Calculated properties

MoAl (Pmma)
functional: MACE-MPA-0 (machine-learned potential)
unit cell volume: 60.42 Å³
number of formula units Z: 2
volume per atom: 15.10 Å³

ilmenite-type NiMnO3
functional: PBE
unit-cell volume (hexagonal axes): 283.5 Å³
number of atoms in the cell: 30
volume per atom: 9.450 Å³

Si2CN4 (Aea2)
functional: GFN1-xTB (tight binding)
unit cell volume: 400.9 Å³
number of formula units Z: 4
volume per atom: 14.32 Å³

tetragonal MgMo2Rh3 (#123)
functional: r²SCAN
volume of the unit cell: 87.66 Å³
number of atoms in the cell: 6
volume per atom: 14.61 Å³